Computed values

With r2SCAN, we obtain for chalcopyrite GeP2Zn [I-42d] a (s11 + s12) at T = 0 K of 7.19 1/TPa, an elastic compliance constant s13 at T = 0 K of -3.13 1/TPa and an elastic compliance constant s33 at T = 0 K of 10.2 1/TPa.

With r2SCAN, we obtain for OTi3 [P-31c] a (s11 + s12) at T = 0 K of 2.95 1/TPa, an elastic compliance constant s13 at T = 0 K of -0.80 1/TPa and an elastic compliance constant s33 at T = 0 K of 3.46 1/TPa.

Calculations on GeO8Zr3 [I-42m] with r2SCAN yield a (s11 + s12) at T = 0 K of 2.01 1/TPa, an elastic compliance constant s13 at T = 0 K of -0.70 1/TPa and an elastic compliance constant s33 at T = 0 K of 3.52 1/TPa.

Calculations on 1T-Te2Zr [P-3m1] with r2SCAN+rVV10 yield a (s11 + s12) at T = 0 K of 11.9 1/TPa, an elastic compliance constant s13 at T = 0 K of -3.65 1/TPa and an elastic compliance constant s33 at T = 0 K of 30.9 1/TPa.

Calculations on CuAu-type In0.5Ga0.5P with r2SCAN yield a (s11 + s12) at T = 0 K of 8.64 1/TPa, an elastic compliance constant s13 at T = 0 K of -4.10 1/TPa and an elastic compliance constant s33 at T = 0 K of 12.4 1/TPa.

With r2SCAN, we obtain for 4H-CSi a (s11 + s12) at T = 0 K of 1.63 1/TPa, an elastic compliance constant s13 at T = 0 K of -0.14 1/TPa and an elastic compliance constant s33 at T = 0 K of 1.80 1/TPa.